Simulation summary

formula & symmetry & case & method & remark & result \\
\hline
ScZrSnC (scandium zirconium tin carbide) & No. 186 & - & r2SCAN & - & resistivity times mean free path along worst axis 291 ×10⁻¹⁶ Ω m² \\
Y$_3$Al$_5$S$_{12}$ (yttrium aluminum sulfide) & No. 230 & temperature: 600 K & r2SCAN & - & median free path (heat carriers) 31 nm; median speed (heat carriers) 3.2 km/s; median lifetime (heat carriers) 7.8 ps \\
AsNiO$_3$ & No. 1 & - & HSE06 & - & electronic permittivity 3.85; refractive index 1.96; birefringence 0.061; reflectance below the gap 0.106; electronic polarisability 6.99 Å³ per formula unit \\
AsNb$_9$O$_{25}$ & No. 5 & - & r2SCAN & - & mean Bader charge (Nb) 2.91 e; mean Bader charge (As) 2.91 e; mean Bader charge (O) -1.16 e \\
Fe$_6$CoPt intermetallic & No. 166 & - & r2SCAN & - & site moments (Co) 1.99 μB; site moments (Pt) 0.59 μB \\
Ca$_2$Zn$_4$Ga$_3$Al intermetallic & No. 115 & - & r2SCAN & - & permittivity at 633 nm (ε1) 2.2; permittivity at 633 nm (ε2) 22 \\
Mg$_2$Pt$_3$Au$_3$ intermetallic & No. 47 & - & r2SCAN & - & elastic constant (C44) 88.7 GPa; elastic constant (C55) 83.9 GPa; elastic constant (C66) 74.0 GPa \\
HgCdS$_2$ (mercury cadmium sulfide) & No. 33 & (110) face, CdS termination above CdS, from the bulk band edges & r2SCAN+rVV10 & - & surface electron affinity 5.2 eV \\
FrGdTe4 & P4/nbm & - & r2SCAN+rVV10 & - & electron density of states mass 2.0 m_e; effective density of conduction states at 300 K 7e+19 per cm³; distance to the next conduction band of its spin 0.00 eV; hole mass 0.47 m_e; hole density of states mass 1.2 m_e; effective density of valence states at 300 K 3.1e+19 per cm³ \\
C$_{14}$H$_{15}$O$_{22}$S$_4$Sc$_3$ & No. 2 & - & r2SCAN+rVV10 & - & hole density of states mass 7.4 m_e; effective density of valence states at 300 K 5.1e+20 per cm³; distance to the next valence band 0.13 eV \\
Zr$_9$Pt$_{11}$ intermetallic & No. 87 & (321) face, Pt termination above Pt and Zr$_2$Pt$_2$ & r2SCAN & - & work function 3.9 eV \\
La$_2$PtAu intermetallic & No. 123 & - & HSE06 & - & formation energy -1.0 eV/atom \\
neodymium metaborate & No. 15 & - & r2SCAN & - & vibrational free energy (50 K) 112 meV/atom; vibrational free energy (100 K) 111 meV/atom; vibrational free energy (200 K) 105 meV/atom; vibrational free energy (298 K) 94 meV/atom; vibrational free energy (600 K) 32 meV/atom; vibrational free energy (1000 K) -98 meV/atom \\
CaNi$_2$O$_4$ (calcium nickel oxide) & No. 141 & - & r2SCAN+U & - & net magnetic moment 0.3 μB/atom \\
Mg$_3$ZnO$_4$ (magnesium zinc oxide) & No. 156 & biaxially strained by +1.5% in the (0001) plane, cell otherwise fixed & LDA & - & energy relative to the unstrained cell 5.050 meV/atom; mean in-plane stress, positive in tension 4.507 GPa \\
AgIn$_2$S$_4$ (silver indium sulfide) & No. 227 & - & r2SCAN & - & unscreened plasma energy of free electrons 1.99 eV; lowest plasmon 1.47 eV; width of clear window above plasmon 0.28 eV; sunlight absorbed by an opaque piece 71 %; daylight through a 10 nm film 88 %; mean interband ε2 from 800 to 2500 nm 4.5 \\
InGaTe5 & I-4 & temperature: 300 & derived from AMSET without the carriers' screening of phonons (r2SCAN's bands fitted to HSE06's, with spin-orbit coupling), and from the phonons' Boltzmann equation (r2SCAN+rVV10) & - & peak figure of merit with electrons at 600 K for the lattice scaled from 300 K 1.04 \\
barium carbonate & No. 12 & - & r2SCAN & - & mean Bader basin volume (Ba) 24.9 Å³; mean Bader basin volume (C) 3.5 Å³; mean Bader basin volume (O) 16.3 Å³ \\
Ca$_3$InO (calcium indium oxide) & No. 221 & - & r2SCAN & metallic, and in good metals electrons carry most of the heat & electronic thermal conductivity by Wiedemann Franz at 300 K 20 W/(m K); bulk over shear modulus 1.78; longitudinal sound speed 5.11 km/s; transverse sound speed 2.89 km/s; mean sound speed 3.22 km/s; Debye temperature 337 K; minimum lattice thermal conductivity 0.75 W/(m K) \\
Mg3CuGa3Ge2 & P-62m & - & r2SCAN & - & mean Bader basin volume (Mg) 6.5 Å³; mean Bader basin volume (Cu) 19.2 Å³; mean Bader basin volume (Ga) 19.2 Å³; mean Bader basin volume (Ge) 30.1 Å³ \\
N$_9$OP & No. 14 & - & r2SCAN+rVV10 & - & energy above hull 627 meV/atom; cohesive energy 4.27 eV/atom; density 1.93 g/cm³ \\
Zn$_3$MnCr$_8$Se$_{16}$ (zinc manganese chromium selenide) & No. 160 & - & r2SCAN & - & shear modulus 35.2 GPa; Young's modulus 91.8 GPa; Poisson ratio 0.30; density 5.43 g/cm³; hydrostatic bulk modulus 77.5 GPa; universal anisotropy index 0.28 \\
YbHgF$_4$ (ytterbium mercury fluoride) & No. 123 & - & r2SCAN & - & volume 15 Å³/atom \\
Ba8PdPtAu2 & P2/m & - & r2SCAN & - & resistivity times mean free path along worst axis 51.2 ×10⁻¹⁶ Ω m² \\
tetragonal TiAl(101) deposited on cubic Pt(111) & - & - & r2SCAN+rVV10 & - & work of separation 5.90 J/m²; shortest distance across 2.57 Å; contact potential -1.43 eV \\
BaSr2Ag & Cmcm & - & r2SCAN & - & cohesive energy 2.25 eV/atom; density 3.81 g/cm³ \\
Ca$_2$ZnO$_3$ (calcium zinc oxide) & No. 36 & - & r2SCAN & - & isochoric specific heat at 298 K 0.638 J/(g K) \\
indium orthoniobate & No. 13 & - & r2SCAN & - & calculated band gap 3.8 eV \\
Cs2H3AsSeO8 & P-1 & - & r2SCAN shifted to the HSE06 gap & - & refractive index at 589 nm (at 30° from a) 1.57; refractive index at 589 nm (at 48° from c) 1.59; refractive index at 589 nm (at 44° from c) 1.62 \\
CdCu$_2$S$_3$SiTe & No. 8 & - & r2SCAN & - & shear modulus 28 GPa; Young's modulus 74 GPa \\
CrO$_8$P$_2$Sn & No. 11 & temperature: 600 K & r2SCAN+U & - & lattice thermal conductivity 2.3 W/(m K); isotopically pure lattice thermal conductivity 2.3 W/(m K); lattice thermal conductivity in 100 nm grains 1.9 W/(m K); lattice thermal diffusivity 0.80 mm²/s; isochoric heat capacity 2.91 MJ/(m³ K); heat capacity weighted anharmonic linewidth percent of frequency 4.1 \\
GaAl$_3$P$_4$ (gallium aluminum phosphide) & No. 215 & P$_\text{i}$ & r2SCAN with HSE06 band edges & - & transition level above valence band (+3/+1) 0.15 eV; transition level below conduction band (+3/+1) 2.16 eV; transition level above valence band (+1/0) 1.26 eV; transition level below conduction band (+1/0) 1.05 eV; transition level above valence band (0/-1) 1.33 eV; transition level below conduction band (0/-1) 0.98 eV \\